Task: estimate the r2SCAN+rVV10 result for vacancy-ordered double perovskite rubidium hexaiodopalladate.
Answer: bulk modulus 17 GPa

Q: What does r²SCAN give for Sr$_{2}$Co$_{2}$As$_{2}$N in C2/m?
A: The bulk modulus is 64 GPa.